compound & symmetry & functional & result \\
\hline
Zr$_5$Ga$_2$C$_3$ & R$\bar{3}$m & r²SCAN & interband contribution to ε$_2$ at 0.5 eV 31; interband contribution to ε$_2$ at 0.75 eV 26; interband contribution to ε$_2$ at 1 eV 20; interband contribution to ε$_2$ at 1.25 eV 17; interband contribution to ε$_2$ at 1.5 eV 20; interband contribution to ε$_2$ at 2 eV 18 \\
IrSi & P2$_1$3 & r²SCAN & net spin moment 0.00 μ_B/atom \\
Sc2VFe3 & P63/mmc & r²SCAN & magnetization 0.33 T; spin polarization P at the Fermi energy 22 % \\
NbPt$_4$Se$_8$Te$_2$ & P3m1 & r²SCAN+D3(BJ) & mean density of states in a window of roughly ±0.4 eV centred on E$_F$ 0.306 states/eV per atom \\